Calculated properties

AgScSe2 (P212121) by r²SCAN → bulk modulus B 64 GPa